First-principles data

Task: estimate the LDA result for CoCuNi (I4mm).
Answer: cell volume V 62.01 Å³ and number of formula units Z 2

Task: estimate the optB86b-vdW result for SrInN (P4/nmm).
Answer: volume of the unit cell 124.4 Å³ and number of formula units Z 2

Q: What does r²SCAN give for CaF2-type Al2Pt?
A: The volume of the unit cell (Z = 4) is 205.5 Å³.

Task: estimate the r²SCAN result for Al2Zr3 (P42/mnm).
Answer: volume of the conventional unit cell (Z = 4) 409.4 Å³

Q: What does SevenNet-0 (machine-learned potential) give for BiLiO6Zr2 (R3)?
A: The unit cell volume (hexagonal axes) is 409.7 Å³, the number of atoms in the cell is 30 and the volume per atom is 13.66 Å³.

Q: What does GGA-PBEsol give for Cd2Fe3Mn3 (P-6m2)?
A: The volume of the unit cell is 103.6 Å³ and the number of formula units Z is 1.

Q: What does r²SCAN give for Cu6Ag (Immm)?
A: The unit cell volume is 172.6 Å³ and the number of formula units Z is 2.

Q: What does SevenNet-0 (machine-learned potential) give for Hf2Ni2Si6VW (Cm) (remark: doubtful: it relaxed to a cell whose proportions differ from the given one's by over 8%)?
A: The unit cell volume (24 atoms) is 354.7 Å³.

Q: What does SCAN give for AsTe (Fm-3m)?
A: The unit-cell volume (8 atoms) is 200.0 Å³ and the volume per atom is 24.99 Å³.

Task: estimate the LDA result for Cd2Fe3Sn (P4/mmm) (remark: doubtful: it relaxed to a cell whose proportions differ from the given one's by over 8%).
Answer: volume of the unit cell (6 atoms) 86.77 Å³ and volume per atom 14.46 Å³

Q: What does r²SCAN give for Cl6NaRb2Y (Fm-3m)?
A: The volume of the unit cell (Z = 4) is 1204 Å³.

Task: estimate the HSEsol result for AsCdRb (P63/mmc).
Answer: cell volume V (Z = 2) 187.9 Å³

Q: What does rigid-ion Morse (force field) give for cubic perovskite O3SnSr?
A: The volume of the unit cell is 67.32 Å³ and the number of formula units Z is 1.

Q: What does OFR2 give for Ni2SbZn (Fm-3m)?
A: The cell volume (16 atoms) is 216.3 Å³.

Task: estimate the HSE06 result for BaLa2O7Sc2 (P42/mnm).
Answer: volume of the conventional unit cell 697.0 Å³ and number of atoms in the cell 48

Q: What does rVV10 give for SnPt2S2TeSe3 (Cm)?
A: The unit-cell volume is 417.8 Å³ and the number of formula units Z is 2.

Task: estimate the PET-OMat-S (machine-learned potential) result for AsS3Tl3 (R3m).
Answer: unit-cell volume (hexagonal axes) 613.6 Å³, number of atoms in the cell 21 and volume per atom 29.22 Å³

Task: estimate the HISS result for B2 LuZn (Pm-3m).
Answer: volume of the conventional unit cell 42.93 Å³ and number of atoms in the cell 2

Task: estimate the LDA result for Al2GaP3 (Cc).
Answer: volume of the conventional unit cell (Z = 4) 482.0 Å³ and volume per atom 20.08 Å³

Q: What does r2SCAN+D4 give for CSc2 (R-3m)?
A: The unit cell volume (hexagonal axes, Z = 3) is 158.0 Å³.

Task: estimate the MACE-MPA-0 (machine-learned potential) result for CaO4Ti2 (Cmcm).
Answer: volume of the conventional unit cell 308.7 Å³ and number of formula units Z 4

Task: estimate the SevenNet-0+D3(BJ) (machine-learned potential) result for CdO3Sn (R-3c).
Answer: volume of the unit cell (hexagonal axes) 378.6 Å³ and number of atoms in the cell 30

Task: estimate the GGA-PBE result for rhombohedral Bi.
Answer: unit cell volume (hexagonal axes) 220.5 Å³ and number of atoms in the cell 6

Task: estimate the HISS result for Al4N3P (Cm).
Answer: volume of the unit cell 198.3 Å³ and number of formula units Z 2